Simulation summary

Bi2Al4O9 (space group Pbam)
functional: the Bethe-Salpeter equation (on r2SCAN's bands)
S1 exciton binding energy (BSE): 0.437 eV
singlet–triplet energy gap ΔEST: 198.8 meV
offset above S1 of the lowest singlet exciton that is not optically dark: 278 meV

RbAsCl3F (space group P1, No. 1)
functional: SevenNet-l3i5 (machine-learned potential)
remark: doubtful: it relaxed to a cell whose proportions differ from the given one's by over 8%
wavenumber of the lowest-lying optical phonon at the Brillouin zone centre (negative if imaginary): 41.93 cm⁻¹

cuprite (Cu2O), point defect H_i
functional: hybrid DFT (HSE06)
remark: shallow levels aren't counted
highest stable charge state q_max: 1 e

monoclinic HfO2 (space group P21/c), C on O's site next to Lu on Hf's site
functional: hybrid DFT (HSE06)
remark: the host may rearrange around C_O–Lu_Hf(+5); C_O–Lu_Hf(+5) may not be converged; the host may rearrange around C_O(+6); C_O(+6) may not be converged
binding energy of the complex (isolated defects minus complex) for Fermi level at the host's own trapped hole's level: 1.00 eV